| formula | symmetry | functional | remark | result |
|---|---|---|---|---|
| YGaAl₂N₄ | Cm, No. 8 | DFT-LDA | - | unit cell volume 195.3 Å³; number of atoms in the cell 16 |
| MgZnAl₄O₈ | F4̄3m, No. 216 | rigid-ion Morse (force field) | - | conventional cell volume 523.9 Å³; number of formula units Z 4 |
| Bi₂O₂S | I4/mmm, No. 139 | r2SCAN+rVV10 | - | unit-cell volume (10 atoms) 174.8 Å³ |
| BaAgSnSb | Cmcm, No. 63 | hybrid DFT (HSE06) | - | cell volume (Z = 4) 483.1 Å³ |
| Te₂SO₇ | Pmn2₁, No. 31 | r2SCAN+rVV10 | - | volume of the conventional unit cell 285.0 Å³; number of atoms in the cell 20 |
| C₂₀H₈Se₂ | P2₁/c, No. 14 | SevenNet-0+D3(BJ) (machine-learned potential) | doubtful: it relaxed to a cell whose proportions differ from the given one's by over 8% | cell volume V 635.7 Å³; number of formula units Z 2 |
| RbBaAs | P6₃/mmc, No. 194 | r2SCAN+rVV10 | - | volume of the unit cell (Z = 2) 203.9 Å³ |
| CdHg₃Zn₄Se₈ | P3m1, No. 156 | Hartree-Fock | - | unit-cell volume 452.4 Å³; number of formula units Z 1; volume per atom 28.27 Å³ |
| AgHgAlI₆ | Fdd2, No. 43 | r2SCAN+D4 | - | unit cell volume (72 atoms) 2906 Å³ |
| Ca₂CeIr | Cmcm, No. 63 | SevenNet-0 (machine-learned potential) | - | unit cell volume 490.1 Å³; number of formula units Z 4; volume per atom 30.63 Å³ |
| alpha-Al₂O₃ | R3̄c, No. 167 | optB86b-vdW | - | unit cell volume (hexagonal axes) 259.5 Å³; number of atoms in the cell 30; volume per atom 8.650 Å³ |
| KLi₂P | R3m, No. 160 | BLYP | - | volume of the unit cell (hexagonal axes, Z = 3) 299.7 Å³ |